tavorite lithium manganese hydroxyphosphate by r²SCAN => cell volume (18 atoms) 172.6 Å³, volume per atom 9.590 Å³
NiSn4 [#70] by r²SCAN => unit-cell volume (Z = 8) 945.2 Å³, volume per atom 23.63 Å³
CuTa3Se6 [#189] by r²SCAN => cell volume 240.5 Å³, number of formula units Z 1
cubic antiperovskite Sr3SiO [Pm-3m] by vdW-DF-C09 => unit cell volume 124.3 Å³, number of formula units Z 1
CsKAgInCl6 [F-43m] by LDA => conventional cell volume 1063 Å³, number of formula units Z 4
Sc4As2PSe [P4/mmm] by r²SCAN => volume of the unit cell 159.8 Å³, number of formula units Z 1
LiYPdSn [#216] by SCAN => volume of the conventional unit cell 298.9 Å³, number of formula units Z 4
La2CuAu [#38] by r²SCAN => unit-cell volume (8 atoms) 212.7 Å³
full-Heusler Co2ZrGa [#225] by r²SCAN => unit cell volume (Z = 4) 218.8 Å³
Ru3Pt [#139] by PBEsol => volume of the conventional unit cell 219.1 Å³, number of formula units Z 4
TiNbSi4 [P21/m] by PBEsol => unit cell volume 171.7 Å³, number of formula units Z 2
lead zirconate [#99] by PBEsol => volume of the conventional unit cell (5 atoms) 72.11 Å³
Tl4AgBr3I2 [#12] by rev-vdW-DF2 => unit cell volume 731.7 Å³, number of formula units Z 2
HfZr3O [#221] by r²SCAN => cell volume 93.18 Å³, number of atoms in the cell 5
rock-salt lithium chloride by LAK => volume of the unit cell 130.8 Å³, number of atoms in the cell 8
MgZnSiAl2 [I4mm] by r²SCAN => cell volume V (10 atoms) 175.6 Å³
zirconium titanate [#31] by PBEsol => cell volume (12 atoms) 224.8 Å³, volume per atom 18.73 Å³
chalcopyrite copper gallium telluride by r²SCAN+rVV10 => unit cell volume 430.6 Å³, number of formula units Z 4
MgFe2NiC [#123] by r²SCAN => volume of the unit cell 57.40 Å³, number of atoms in the cell 5
TlCu2Br3 [#63] by r²SCAN => unit-cell volume (24 atoms) 653.8 Å³
RhIrAl2 [Fm-3m] by r²SCAN => unit cell volume 213.2 Å³, number of atoms in the cell 16
Sn3SiC [#8] by PBEsol => unit cell volume 461.2 Å³, number of atoms in the cell 20
HfTiRuNi [#99] by PET-OMat-S (machine-learned potential) => conventional cell volume (Z = 1) 61.40 Å³
CsPt4InSn4 [#187] by r²SCAN+rVV10 => volume of the conventional unit cell (Z = 1) 244.9 Å³